Calculated properties

According to r2SCAN+rVV10, NaTlSi$_2$O$_4$(OH)$_4$ (space group P1, No. 1) has a magnetic moment per formula unit of 0.00 μB. According to r2SCAN+rVV10, La$_6$MoO$_{12}$ (space group R-3, No. 148) has a magnetic moment per formula unit of 0.00 μB.